DFT-HSE06 gives Mg on Hf's site next to Mg on Hf's site in monoclinic HfO2 (P21/c) (remark: the host may rearrange around Mg_Hf–Mg_Hf(+1); a lower state of Mg_Hf–Mg_Hf(+1) may be missing; shallow levels aren't counted) a highest thermodynamically stable charge state of 1 e.
DFT-HSE06 gives Ge-site Al ($\mathrm{Al_{Ge}}$) in tetragonal GeO$_{2}$ (remark: shallow levels aren't counted) a highest thermodynamically stable charge state of 0 e and a lowest stable q of -1 e.
DFT-HSE06 predicts that C on Si's site next to In on Si's site in diamond cubic Si (Fd-3m) (remark: shallow levels aren't counted) has a highest thermodynamically stable charge state of 0 e and a lowest stable q of -1 e.